r²SCAN+rVV10 with independent particles and HSE06's gap, at long wavelengths gives triclinic Rb₂TeI₂Cl₄ (No. 2) (gap: HSE06, wavelength: 589, thickness: 500) a static refractive index in the independent-particle approximation of 2.17 and a zero-frequency birefringence at the independent-particle level of 0.461.
r²SCAN with independent particles and HSE06's gap, at long wavelengths gives hexagonal rubidium sodium tin phosphide (RbNaSn₂P₂) (No. 187) (gap: HSE06, wavelength: 589, thickness: 500) a static refractive index in the independent-particle approximation of 3.04 and a zero-frequency birefringence at the independent-particle level of 0.161.
r²SCAN+rVV10 with independent particles and HSE06's gap, at long wavelengths predicts that monoclinic TaI₃Br (No. 8) (gap: HSE06, wavelength: 589, thickness: 500) has a static refractive index in the independent-particle approximation of 2.60 and a zero-frequency birefringence at the independent-particle level of 0.272.
r²SCAN with independent particles and HSE06's gap, at long wavelengths predicts that monoclinic LiAlSeBr₂ (No. 9) (gap: HSE06, wavelength: 589, thickness: 500) has a static refractive index in the independent-particle approximation of 1.89 and a zero-frequency birefringence at the independent-particle level of 0.066.